DFT results

Crystal	Space group	Theory	Result
C9H9NO3	P-1	r2SCAN+rVV10 shifted to the HSE06 gap	long-wavelength index of refraction 2.01; ε∞ 4.04; refractive index at 589 nm 2.36; long-wavelength Δn 1.046; refractive-index anisotropy at 589 nm 1.758; direct absorption onset at α = 1 μm⁻¹ 2.55 eV
Y3MgAl8	R3m	r2SCAN	interband ε2 at 3 eV 18; interband ε2 at 5 eV 6.3
Cu3Ti4O12	Im-3	r2SCAN	g(EF) 0.24 per eV per atom
CsBiBrF3	C2/m	r2SCAN	electron effective mass 1.30 m0